First-principles data

Task: estimate the r2SCAN+rVV10 shifted to the HSE06 gap result for trigonal PbEu$_{3}$I$_{8}$ (P3m1, #156).
Answer: refractive index perpendicular to the c axis at 589 nm 2.13 and refractive index n$_{c}$ at 589 nm 2.03

Task: estimate the DFT (r2SCAN) result for Au4Ga3Sn (Pmm2).
Answer: electronic density of states N(E$_{F}$) with SO coupling 0.28 per eV per atom

Q: What does r2SCAN+rVV10 give for Li4In6Se11 (C2)?
A: The ρ is 4.71 g/cm³, the formation energy with respect to competing phases is 16 meV atom⁻¹ and the cohesive energy E$_{c}$ is 3.41 eV atom⁻¹.

Q: What does r2SCAN+D3(BJ) give for cubic SrCaAlTaO$_{6}$ (F$\bar{4}$3m, #216)?
A: The ε$_{∞}$ (isotropic average) is 4.024, the n$_{∞}$ (orientational average) is 2.006 and the birefringence (n$_{e}$ − n$_{o}$) is 0.000.

Task: estimate the r2SCAN+rVV10 shifted to the HSE06 gap result for monoclinic Sr$_{2}$Bi$_{2}$O$_{2}$Te$_{3}$ (C2/m, #12).
Answer: calculated absorption onset energy minus bandgap 0.50 eV, photon energy hν at the 10 per micron onset of direct absorption 1.90 eV and ideal solar cell efficiency for a 0.5 μm thick absorber with direct absorption only 18.9 %

Q: What does hybrid DFT (HSE06) give for rhombohedral AgRu (R$\bar{3}$m, #166) (remark: doubtful: it includes the strain energy of another functional's geometry)?
A: The formation energy from the elements is 0.69 eV atom⁻¹.

Q: What does DFT (r2SCAN) give for orthorhombic Y$_{2}$PtSi$_{3}$ (Imm2, #44)?
A: The Y-4d N(E$_{F}$) per eV per Y atom is 0.61, the Pt-5d N(E$_{F}$) per eV per Pt atom is 0.19 and the Si-3p N(E$_{F}$) per eV per Si atom is 0.19.

Task: estimate the DFT (r2SCAN) result for VMnRu2 (P4/mmm) (remark: metallic, and in good metals electrons carry most of the heat).
Answer: bulk-to-shear modulus ratio 1.95, longitudinal wave velocity 6.50 km/s, shear wave velocity 3.58 km/s, average sound velocity 3.99 km/s, Debye temperature (Θ$_{D}$) 501 K and κ$_{ph}$,min 1.3 W/mK

Task: estimate the DFT (r2SCAN) result for tetragonal TiTe$_{4}$ (P4/mcc, #124).
Answer: temperature coefficient of resistance (TCR) at 300 K 0.35 % per K, specific electrical resistance at 77 K 19 micro-ohm cm, electrical resistivity ρ at 300 K of a 8 nm wire oriented along the most favourable of the three axes 170 micro-ohm cm, current-weighted carrier mean free path ℓ (300 K) 6.4 nm, transport relaxation time τ$_{tr}$ (Drude model, 300 K) 13 fs and electronic part of the thermal conductivity at 300 K derived from the electrical resistivity via the W–F law 7.6 W/mK

Task: estimate the SevenNet-l3i5 (machine-learned potential) result for rhombohedral Sc$_{2}$GeSe (R$\bar{3}$m, #166).
Answer: wavenumber of the lowest-lying optical phonon at the Brillouin zone centre (negative if imaginary) 108.3 cm-1

Q: What does r2SCAN + SOC give for hole carriers in monoclinic Ag$_{2}$Ga$_{2}$Te$_{3}$S (C2, #5) (remark: The undoped crystal's own electrons and holes change the coefficient by 10 μV/K or more up to 10¹⁸ per cm³ at 900 K, and the second set's often at heavier doping and lower temperature too. Those values hang on the gap, and on giving electrons and holes the same relaxation time. r2SCAN usually makes a gap too narrow. HSE06 gives these bands a gap of 1.32 eV)?
A: The S (600 K, doping 1e+18 cm⁻³) is 550 μV/K, the S (600 K, doping 1e+19 cm⁻³) is 358 μV/K, the S (600 K, doping 1e+20 cm⁻³) is 197 μV/K and the S (600 K, doping 1e+21 cm⁻³) is 91 μV/K.

Q: What does DFT (r2SCAN) give for cubic LiMgPdSn (F$\bar{4}$3m, #216)?
A: The ε″ (interband, 0.5 eV) is 36, the ε″ (interband, 0.75 eV) is 7.1, the ε″ (interband, 1 eV) is 2.5, the ε″ (interband, 1.25 eV) is 1.3, the ε″ (interband, 1.5 eV) is 0.91 and the ε″ (interband, 2 eV) is 0.62.